compound	symmetry	functional	C<sub>24</sub> [GPa]	C<sub>25</sub> [GPa]	C<sub>26</sub> [GPa]	C<sub>34</sub> [GPa]	C<sub>35</sub> [GPa]	C<sub>36</sub> [GPa]
triclinic NaAuI<sub>4</sub>O<sub>12</sub>	P1	r2SCAN	-3.4	0.6	-4.8	2.3	0.2	-2.1